First-principles data

orthorhombic Br$_2$InScSe (space group Pnma, no. 62), (101)-oriented surface / band alignment in G0W0 (on r2SCAN's bands) / E$_{vac}$ − E$_{VBM}$ at the G0W0 level 6.95 eV / surface one-shot GW electron affinity at the most stable facet 4.11 eV